First-principles data

La5As2O10Br (C2/m)
functional: r2SCAN meta-GGA
calculated energy band gap: 3.54 eV

LaOsGeSi (P2₁/m, #11)
functional: r2SCAN meta-GGA
calculated energy band gap: 0.00 eV

trigonal BaSi₂ (P3̄m1, #164), ε_biax = -1.5% in the (0001) plane
functional: GGA-PBEsol
calculated energy band gap: 0.00 eV
experiment: unstrained BaSi2 (phase not stated): band gap 1.3 eV (indirect, approximate)

rubidium yttrium manganese telluride (RbYMnTe₃) (Cmcm, #63)
functional: HSE06 hybrid DFT
calculated energy band gap: 2.20 eV